First-principles data

Within DFT-r2SCAN, tetragonal Na₃BeF₅ in P4/nmm, tetragonal is found to have a total magnetic moment per formula unit of 0.00 μB. Within DFT-r2SCAN, monoclinic MnAl₂VS₅ in P2/m, monoclinic is found to have a total spin moment per formula unit of 0.00 μB.